First-principles data

compound  space group  case  method  remark  result
wurtz-stannite Li₂CdSiS₄  -  Ag at the Cd position  r²SCAN with HSE06 band edges  further charges may be stable  zero-phonon line energy E_ZPL for capture of an electron by the defect with charge 0 2.54 eV; Franck-Condon shift d_FC for capture of an electron by a center of charge 0 0.42 eV; ⟨ħω⟩ (e⁻ capture, initial q = 0) 48 meV; lower-bound Huang-Rhys factor for capture of an electron by the defect with charge 0 8.9; classical barrier for electron capture by multiphonon emission at a center of charge 0 2.64 eV; emission maximum assuming radiative electron capture by a center of charge 0 2.12 eV
Y2ScGa6  P6/mmm  -  r2SCAN  -  Y 4d partial density of states at the Fermi level per eV per Y atom 0.68; Sc 3d partial density of states at the Fermi level per eV per Sc atom 0.88; Ga 4s partial density of states at the Fermi level per eV per Ga atom 0.013; Ga 4p partial density of states at the Fermi level per eV per Ga atom 0.17